{"compound": "orthorhombic ZnAlSbTe", "space_group": "Pmn21, No. 31", "method": "HSE06", "cell volume (Z = 2) [Å³]": 233.5}
{"compound": "cubic Na2Se", "space_group": "Pn-3m, No. 224", "method": "PET-OMAD-S (machine-learned potential)", "cell volume [Å³]": 242.6, "number of atoms in the cell": 6}